DFT results

At the GGA-PBE level, NaCl-type lithium iodide shows a conventional cell volume of 217.8 Å³, a number of formula units Z of 4 and a volume per atom of 27.23 Å³. According to PET-OMat-S (machine-learned potential), AlAg$_{2}$ (P$\bar{6}$2m) has a conventional cell volume of 152.0 Å³ and a number of formula units Z of 3. According to PET-OMAD-S (machine-learned potential), Hg3STe2 (P3m1) has a conventional cell volume of 377.4 Å³ and a number of formula units Z of 2. At the GGA-PBEsol level, Ti$_{8}$Ge$_{7}$C (F$\bar{4}$3m) shows a conventional cell volume (64 atoms) of 1368 Å³ and a volume per atom of 21.38 Å³. At the r2SCAN+U level, CrLiNaO$_{3}$ (Cc) shows a conventional cell volume (24 atoms) of 272.2 Å³. At the r²SCAN level, Fe$_{5}$SbAs$_{3}$ (Imm2) (remark: doubtful) shows a conventional cell volume of 282.3 Å³ and a number of atoms in the cell of 18. At the GGA-PBEsol level, Pb$_{2}$ZnBa (I4/mmm) shows a conventional cell volume (Z = 4) of 457.9 Å³. According to PBE+D3(BJ), NbMoS4 (P-6m2) has a conventional cell volume of 107.6 Å³, a number of formula units Z of 1 and a volume per atom of 17.93 Å³. According to r2SCAN+rVV10, Cu$_{3}$Ac (Immm) has a conventional cell volume (24 atoms) of 437.8 Å³. At the SevenNet-0 (machine-learned potential) level, Lu2FeAlO6 (I4/m) (remark: not the ground state) shows a conventional cell volume (20 atoms) of 211.4 Å³. At the OFR2 level, AuNi$_{4}$Ti (F$\bar{4}$3m) shows a conventional cell volume (Z = 4) of 290.2 Å³. According to r2SCAN+U, Mn4OF6 (P42/nmc) has a conventional cell volume of 264.9 Å³ and a number of formula units Z of 2.